Compound	Symmetry	Functional	Result
Ti4CoN2	Cmcm	DFT (r2SCAN)	modulus of rigidity (G) 138 GPa; E 342 GPa
MoNi2Pt2	C2/m	DFT (r2SCAN)	modulus of rigidity (G) 104 GPa; E 275 GPa; Poisson ratio 0.33; D_calc 15 g/cm3; K 265 GPa; A^U 0.87